DFT results

Formula	Space group	Theory	E above hull [meV per atom]	Atomization energy per atom [eV atom⁻¹]	D(E_F) [per eV per atom]	γ_band [mJ/(mol K²)]	Density [g cm⁻³]	E_form (SOC) [eV atom⁻¹]
Ti4Pt2Zn5	P2/m	r2SCAN	107	3.86	0.50	13.0	8.84	-0.454